Calculations on rhombohedral CaHfN₂ in #166 with r2SCANh, of the electrons alone, at long wavelengths yield a Δn of 0.248 and a refractive index (RI) of 2.715.